At the r2SCAN+U level, Mn3 O24 P6 Te2 Ti1 (space group R3) shows a total magnetic moment per atom of 0.1 μB per atom.
At the optB88-vdW level, Gd1 Ni1 (space group Cmcm) (remark: in its own antiferromagnetic order) shows a total magnetic moment per atom of 0.0 μB per atom. Experiment gives it a saturation moment per atom of 3.7 μB (bulk magnetization).
At the vdW-DF-cx level, Pt2In3 (space group P-3m1) shows a total magnetic moment per atom of 0.0 μB per atom.
According to DFT (r2SCAN), Co2 Ir1 Ni1 Se8 (space group P2/m) has a total magnetic moment per atom of 0.1 μB per atom.
At the DFT (r2SCAN) level, VRhPdAu (space group P4mm) shows a total magnetic moment per atom of 0.0 μB per atom.
At the r2SCAN+U level, Ca1 Mg14 Ni1 O16 (space group Pmmm) shows a total magnetic moment per atom of 0.0 μB per atom.
At the DFT (r2SCAN) level, Na3 Np2 S6 Sc1 (space group C2/m) shows a total magnetic moment per atom of 0.7 μB per atom.
According to DFT (r2SCAN), Co2AlSi (space group Fm-3m) (-0.8% biaxial strain in the (110) plane) has a total magnetic moment per atom of 0.3 μB per atom.
According to r2SCAN+U, Cl6 In1 Np1 Tl1 (space group P42nm) has a total magnetic moment per atom of 0.3 μB per atom.
At the r2SCAN+rVV10 level, Ti5As2 (space group Pnma) (remark: the magnetic order is undecided) shows a total magnetic moment per atom of 0.0 μB per atom.
According to vdW-DF2, a sheet of NbCr2Se6 (space group C2/m) (1 layer) has a total magnetic moment per atom of 0.6 μB per atom.
According to r2SCAN+rVV10, Cs4 La3 Pu1 S8 (space group R-3m) has a total magnetic moment per atom of 0.3 μB per atom.
According to DFT (r2SCAN), Sc (space group P63/mmc) has a total magnetic moment per atom of 0.0 μB per atom.
According to DFT (r2SCAN), Ti4NbRu (space group C2/m) has a total magnetic moment per atom of 0.0 μB per atom.
According to BEEF-vdW, Ca1 Co2 P2 (space group I4/mmm) has a total magnetic moment per atom of 0.2 μB per atom.
According to LDA+U, Cd2 Co1 Mg1 O4 (space group R3m) (remark: not the ground state) has a total magnetic moment per atom of 0.4 μB per atom.
According to optPBE-vdW, Cl6 Na2 Os1 (space group R-3) (-0.5% biaxial strain in the (0001) plane) has a total magnetic moment per atom of 0.2 μB per atom.
At the DFT (r2SCAN) level, Li3 Na1 O6 Ru2 (space group C2/m) shows a total magnetic moment per atom of 0.0 μB per atom.
At the r2SCAN+rVV10 level, AmAtF (space group P4/nmm) shows a total magnetic moment per atom of 0.0 μB per atom.
According to r2SCAN+U, Ag1 F8 Pu2 (space group P-1) has a total magnetic moment per atom of 0.8 μB per atom.
According to DFT (r2SCAN), HfCr2N (space group Immm) has a total magnetic moment per atom of 0.7 μB per atom.
At the DFT (r2SCAN) level, Cu3 In1 O7 Pb2 (space group Pmmm) shows a total magnetic moment per atom of 0.0 μB per atom.
According to r2SCAN+rVV10, USn2Cl8 (space group C2/m) has a total magnetic moment per atom of 0.0 μB per atom.
According to DFT (r2SCAN), Ni5Pt2Zn2 (space group P-1) has a total magnetic moment per atom of 0.3 μB per atom.
According to r2SCAN+rVV10, Rb2 Sr1 Te4 U1 (space group P2/m) has a total magnetic moment per atom of 0.2 μB per atom.
According to hybrid DFT (HSE06), antiperovskite Mn3InN has a total magnetic moment per atom of 2.6 μB per atom. Measurements on Mn3InN (Pm-3m) find a saturation moment per atom of 0.618 μB (perovskite, ferromagnetic, per Mn atom).
According to r2SCAN+rVV10, Y3Zr3RuBi2 (space group P-62m) has a total magnetic moment per atom of 0.3 μB per atom.
At the DFT (r2SCAN) level, Ca1 O4 Te1 (space group Pbcn) shows a total magnetic moment per atom of 0.0 μB per atom.
At the DFT (r2SCAN) level, NpCuPO (space group P4/nmm) shows a total magnetic moment per atom of 0.0 μB per atom.
At the r2SCAN+U+rVV10 level, Br12 Cr3 Na1 Rb4 (space group Im-3m) shows a total magnetic moment per atom of 0.6 μB per atom.
According to DFT (r2SCAN), Cr1 Ga1 Se2 (space group R-3m) (remark: the magnetic order is undecided) has a total magnetic moment per atom of 0.8 μB per atom.
At the DFT (r2SCAN) level, ordered In2.5Al0.5O2 (space group C2/m) shows a total magnetic moment per atom of 0.0 μB per atom.